Calculated properties

WC predicts that orthorhombic V<sub>2</sub>TiC<sub>2</sub> (Immm) has a formation energy of -0.74 eV/atom.
DFT (r2SCAN) predicts that triclinic Ta<sub>6</sub>S (P-1) has a mean Bader basin volume (Ta) of 17.6 Å³ and a mean Bader basin volume (S) of 16.5 Å³.
r²SCAN+rVV10 shifted to the HSE06 gap predicts that triclinic AlAgBr<sub>3</sub>Cl (P1) has a refractive index at 589 nm (at 40° from c) of 1.81, a refractive index at 589 nm (at 24° from b) of 1.83 and a refractive index at 589 nm (at 34° from a) of 1.85.
r²SCAN+rVV10 gives the MoP (10-10)/Bi<sub>4</sub>Si<sub>3</sub>O<sub>12</sub> (100) interface (remark: this method failed a lab check: work of separation) a work of separation of 0.78 J/m².
DFT (r2SCAN) gives the Sn/InAlP<sub>2</sub> (001) contact an interface energy of 0.436 J/m².
DFT (r2SCAN) predicts that trigonal Zr<sub>5</sub>K<sub>4</sub>O<sub>12</sub> (P-3m1) has a gap slope with pressure of -10.7 meV/GPa, a calculated gap slope with log volume of 1.48 eV, a calculated least direct gap slope with log volume of 1.48 eV and a hydrostatic bulk modulus of 139 GPa.
DFT (r2SCAN) predicts that orthorhombic Bi<sub>2</sub>O<sub>2</sub>S (Pnnm) (-0.5% uniaxial strain parallel to [001]) (remark: without LO-TO splitting) has a highest zone-center phonon of 548 cm-1.
DFT (r2SCAN) gives Pd12CuGa3 (P4/mmm) a unscreened plasma energy of free electrons of 3.70 eV, a least unscreened plasma energy over polarisations of 3.45 eV, a plasmonic quality −ε1/ε2 at 633 nm of 0.38, a sunlight absorbed by an opaque piece of 34 %, a daylight through a 10 nm film of 22 % and a width of hyperbolic range of 0.00 eV.